Calculated properties

K2Li2TiS4 [#21] by r2SCAN+D3(BJ)+SOC => volume of the unit cell (Z = 2) 418.8 Å³
Ti2Ta2Cr [#2] by DFT-HSE06 => unit cell volume 81.39 Å³, number of atoms in the cell 5
niobium-tin (Nb3Sn) [#221] by DFT-PBEsol => unit cell volume (4 atoms) 72.66 Å³, volume per atom 18.16 Å³
wurtzite aluminum nitride [#186] by WC => unit cell volume (4 atoms) 42.03 Å³
Sr2CaLaNi8 [#160] by DFT-r2SCAN => conventional cell volume (hexagonal axes, 36 atoms) 579.7 Å³, volume per atom 16.10 Å³
BeCd4Zn3Te8 [Pm] by DFT (LDA) => unit cell volume (Z = 1) 464.5 Å³, volume per atom 29.03 Å³
Fe2Co2Ni3 [#12] by DFT-r2SCAN => volume of the unit cell 154.8 Å³, number of formula units Z 2
Al4P3N [#160] by PET-MAD-S 1.6 (machine-learned potential) => cell volume (hexagonal axes, Z = 3) 428.0 Å³